Within r²SCAN+rVV10 shifted to the HSE06 gap, monoclinic C<sub>8</sub>H<sub>7</sub>ClFNO (Cc) is found to have a direct absorption onset at α = 1 μm⁻¹ of 4.64 eV, a computed blueshift of the absorption onset from the bandgap of 0.01 eV, a direct absorption onset at α = 10 μm⁻¹ of 4.69 eV, a direct optical absorption coefficient α at λ = 589 nm of 0.00 per μm and a η<sub>max</sub> of an ideal 0.5 μm thick solar cell (direct transitions only) of 0.0 %.
Ni-struvite (NH4NiPO4·6H2O) was studied in r²SCAN+U+rVV10 shifted to the HSE06 gap, where its direct absorption onset at α = 1 μm⁻¹ equals 6.48 eV, its computed blueshift of the absorption onset from the bandgap equals 0.29 eV, its direct absorption onset at α = 10 μm⁻¹ equals 7.96 eV, its direct optical absorption coefficient α at λ = 589 nm equals 0.00 per μm and its η<sub>max</sub> of an ideal 0.5 μm thick solar cell (direct transitions only) equals 0.0 %.